First-principles data

r2SCAN gives SrMg2IrGa (P4/mmm) a volume of the unit cell of 121.3 Å³ and a number of formula units Z of 1.

PET-OMat-S (machine-learned potential) gives Hf3Zr2MnGaSb2 (Amm2) a volume of the unit cell of 383.4 Å³ and a number of formula units Z of 2.

r2SCAN gives FeCoPd4Mn10 (C2/m, no. 12) (remark: doubtful: it relaxed to a cell whose proportions differ from the given one's by over 8%) a volume of the unit cell of 463.9 Å³, a number of atoms in the cell of 32 and a volume per atom of 14.50 Å³.

r2SCAN gives Rh7Al6 (R-3m) a volume of the unit cell (hexagonal axes, 39 atoms) of 521.0 Å³.

r2SCAN gives Mg7Rh (R-3m, no. 166) a volume of the unit cell (hexagonal axes) of 469.2 Å³ and a number of atoms in the cell of 24.

r2SCAN gives CoAu5Ga2Bi2 (P3m1, no. 156) a volume of the unit cell of 212.3 Å³ and a number of atoms in the cell of 10.

HSE06 predicts that LiAgCu16 (C2/m, no. 12) has a volume of the unit cell (Z = 2) of 446.1 Å³.

PET-OMAD-S+D3(BJ) (machine-learned potential) gives InGaTe5 (Cmc21, no. 36) a volume of the unit cell (Z = 4) of 824.7 Å³.

r2SCAN predicts that SrFeAsO (I-4m2, no. 119) has a volume of the unit cell (Z = 4) of 287.2 Å³.

HSE06 predicts that ordered Mg0.25Zn0.25Hg0.5Se0.25Te0.75 (Amm2, no. 38) has a volume of the unit cell of 1008 Å³ and a number of atoms in the cell of 32.

MACE-MPA-0 (machine-learned potential) predicts that Sc3TaCo4 (P4/mmm, no. 123) has a volume of the unit cell of 120.3 Å³ and a number of formula units Z of 1.

LDA predicts that In3AlP2As2 (Cm, no. 8) has a volume of the unit cell of 396.7 Å³ and a number of formula units Z of 2.